First-principles data

crystal & space group & theory & result \\
\hline
Ga2SiTe & I-42d & DFT (PBEsol) & unit cell volume (Z = 4) 413.0 Å³; volume per atom 25.81 Å³ \\
Cd3MnTe4 & Pmm2 & r2SCAN meta-GGA & unit cell volume 274.2 Å³; number of atoms in the cell 8 \\